Simulation summary

With DFT-r2SCAN, we obtain for YCuMo2O8 (P1) an energy above the convex hull of 29 meV/atom, an atomization energy per atom of 5.82 eV atom⁻¹ and a mass per unit volume of 5.16 g/cm3.
Calculations on P-6m2 TaN(10-10) on P63/mmc InSe(0001) with r²SCAN+rVV10 yield a shortest distance across the interface of 3.26 Å and an interface dipole Δ of 0.03 eV.
Calculations on Nb5Mo4Mn (P4/mmm) with DFT-r2SCAN yield an average net Bader charge per Nb atom of 0.56 e, an average net Bader charge per Mo atom of -0.59 e and an average net Bader charge per Mn atom of -0.44 e.
Calculations on C9H7NO4 (P21) with r²SCAN+rVV10 yield a density-of-states mass of conduction electrons of 12 m0, a conduction band effective density of states Nc at 300 K of 1e+21 per cm³, an energy offset of the second conduction band from the first of 0.00 eV, a hole effective mass of 7.4 m0, a hole density-of-states effective mass of 9.3 m0 and a VB effective density of states at 300 K of 7.2e+20 per cm³.